Simulation summary

Ni4ZnN (space group C2/c) by r2SCAN => unit cell volume (Z = 4) 248.6 Å³
Ba3Al(BO3)3 (space group R-3, rhombohedral) by r2SCAN => unit-cell volume (hexagonal axes, Z = 6) 1236 Å³
PTeO4F (space group P-1) by r2SCAN+D4 => unit cell volume 190.5 Å³, number of formula units Z 2, volume per atom 13.61 Å³
ScNbMnFe (space group P4/nmm, tetragonal) by PBEsol => unit-cell volume 114.1 Å³, number of atoms in the cell 8, volume per atom 14.27 Å³
Sn3SiO8 (space group C222, orthorhombic) by vdW-DF2 => unit cell volume 331.4 Å³, number of formula units Z 2
Ca3SnO (space group P63/mmc) by HSE06 => unit cell volume (Z = 4) 457.2 Å³
Pd2GeSi (space group Fm-3m) by MACE-MPA-0 (machine-learned potential) => volume of the conventional unit cell (16 atoms) 242.3 Å³, volume per atom 15.15 Å³
Ti4S6TeSe (space group Cm) by r2SCAN+D3(BJ) => volume of the conventional unit cell 494.7 Å³, number of atoms in the cell 24, volume per atom 20.61 Å³
PbCdTe2 (space group R3m) by PBE+D3(BJ) => cell volume (hexagonal axes) 444.7 Å³, number of formula units Z 3, volume per atom 37.06 Å³
Nb2GaAl3 (space group R-3m, rhombohedral) by TM => unit cell volume (hexagonal axes) 277.6 Å³, number of formula units Z 3
Cd4MgSe4Te (space group Imm2) by HISS => volume of the unit cell 585.9 Å³, number of formula units Z 2, volume per atom 29.30 Å³
SrIn2O4 (strontium indium oxide) (space group Fd-3m, cubic) by PBEsol => volume of the unit cell (56 atoms) 844.8 Å³, volume per atom 15.09 Å³